DFT results

Q: What does optB88-vdW give for Ag$_2$SeI$_4$ [I4/m]?
A: The volume of the unit cell is 499.7 Å³ and the number of atoms in the cell is 14.